Task: estimate the r2SCAN+rVV10 result for Cu(100)/Lu2Ti2O7(100) (remark: this method failed a lab check: work of separation).
Answer: interface separation energy 0.891 J m-2

Q: What does r2SCAN+rVV10 give for InSbS3(001)/ZrS2(0001)?
A: The interface separation energy is 0.21 J m-2, the minimum atom–atom distance between film and substrate is 3.26 Å and the interface dipole potential step ΔV is -0.03 eV.

Q: What does r2SCAN+rVV10 give for Pmn21 Ag3AsS4(010) on Pmn21 Cu2HgSiSe4(010)?
A: The interface separation energy is 0.67 J m-2, the minimum atom–atom distance between film and substrate is 2.25 Å and the interface dipole potential step ΔV is 0.21 eV.

Q: What does r2SCAN+rVV10 give for Fm-3m PbSe(111) on P6322 BaAl2O4(0001)?
A: The interface separation energy is 0.937 J m-2, the minimum atom–atom distance between film and substrate is 2.41 Å and the interface dipole potential step ΔV is -0.00898 eV.

Task: estimate the r2SCAN+rVV10 result for P21/m PbTi3O7(001) on F-43m BeS(111)B.
Answer: interface separation energy 1.23 J m-2, minimum atom–atom distance between film and substrate 1.54 Å and interface dipole potential step ΔV -2.09 eV

Q: What does r2SCAN+rVV10 give for Ag(100)/In2Si2O7(010), lattice match 3 (remark: this method failed a lab check: work of separation)?
A: The interface separation energy is 1.45 J m-2.

Q: What does r2SCAN+rVV10 give for NaYS2(0001)/RbDyS2(0001)?
A: The interface separation energy is 1.12 J m-2, the minimum atom–atom distance between film and substrate is 3.06 Å and the interface dipole potential step ΔV is 1.70 eV.

Q: What does r2SCAN+rVV10 give for Pnma SnS(100) on Fm-3m CsH(100), fit 3?
A: The interface separation energy is 0.296 J m-2, the minimum atom–atom distance between film and substrate is 1.91 Å and the interface dipole potential step ΔV is 1.09 eV.

Q: What does r2SCAN+rVV10 give for In(101)/Si2N2O(010) (remark: this method failed a lab check: work of separation)?
A: The interface separation energy is 1.19 J m-2.

Task: estimate the r2SCAN+rVV10 result for P42/mnm RuO2(110) on P-6m2 NbN(10-10).
Answer: interface separation energy 1.39 J m-2, minimum atom–atom distance between film and substrate 2.07 Å and contact potential Vc -0.0144 eV

Q: What does r2SCAN+rVV10 give for Na(110)/Nb6C5(110), lattice match 4?
A: The interface separation energy is 1.46 J m-2, the minimum atom–atom distance between film and substrate is 2.43 Å and the contact potential Vc is -0.404 eV.

Task: estimate the r2SCAN+rVV10 result for MnPt(001)/Bi2TeO5(100) (remark: this method failed a lab check: work of separation).
Answer: interface separation energy 1.99 J m-2

Q: What does r2SCAN+rVV10 give for Ti5Al2C3(0001)/TaSi2(0001)?
A: The interface separation energy is 4.70 J m-2, the minimum atom–atom distance between film and substrate is 2.51 Å and the contact potential Vc is 0.42 eV.

Task: estimate the r2SCAN+rVV10 result for zinc-blende BN(100)/CoAl2O4(100).
Answer: interface separation energy 4.27 J m-2, minimum atom–atom distance between film and substrate 1.43 Å and interface dipole potential step ΔV 2.40 eV

Task: estimate the r2SCAN+rVV10 result for C2221 Y3TaO7(100) on I41/amd TiO2(101).
Answer: interface separation energy 1.22 J m-2, minimum atom–atom distance between film and substrate 1.77 Å and interface dipole potential step ΔV -1.56 eV

Task: estimate the r2SCAN+rVV10 result for GaAs(111)B/TlBiS2(0001).
Answer: interface separation energy 0.60 J m-2 and minimum atom–atom distance between film and substrate 2.36 Å

Q: What does r2SCAN+rVV10 give for TiN(001) on a SrO(001) substrate (remark: this method failed a lab check: a work of adhesion's change between two substrates)?
A: The work of interfacial separation per unit area is 0.76 J m-2, the effective work of adhesion min(W_sep, 2γ_metal) is 0.76 J m-2 and the contact angle is 125 deg.

Q: What does r2SCAN+rVV10 give for CaS(100)/SrF2(110)?
A: The interface separation energy is 0.895 J m-2, the minimum atom–atom distance between film and substrate is 2.48 Å and the interface dipole potential step ΔV is 1.97 eV.

Q: What does r2SCAN+rVV10 give for Bi2SiO5(110)/GdScO3(100)?
A: The interface separation energy is 1.47 J m-2, the minimum atom–atom distance between film and substrate is 2.08 Å and the interface dipole potential step ΔV is -0.72 eV.

Q: What does r2SCAN+rVV10 give for Ti(0001) on a Sr-ended SrSnO3(010) substrate (remark: this method failed its lab check)?
A: The work of interfacial separation per unit area is 1.62 J m-2, the effective work of adhesion min(W_sep, 2γ_metal) is 1.62 J m-2 and the contact angle is 109 deg.

Q: What does r2SCAN+rVV10 give for ZrNi3(0001)/NdTe(100)?
A: The interface separation energy is 2.16 J m-2, the minimum atom–atom distance between film and substrate is 2.60 Å and the contact potential Vc is 1.63 eV.

Task: estimate the r2SCAN+rVV10 result for I41/amd TiO2(112) on P4/nmm BiOF(001).
Answer: interface separation energy 1.30 J m-2, minimum atom–atom distance between film and substrate 1.96 Å and interface dipole potential step ΔV 1.34 eV

Q: What does r2SCAN+rVV10 give for AlAs(111)B/rhombohedral Al2O3(0001), lattice match 2?
A: The interface separation energy is 1.91 J m-2, the minimum atom–atom distance between film and substrate is 1.79 Å and the interface dipole potential step ΔV is 0.854 eV.

Task: estimate the r2SCAN+rVV10 result for MoP(10-10)/Cu2MgSiSe4(010) (remark: this method failed a lab check: work of separation).
Answer: interface separation energy 0.556 J m-2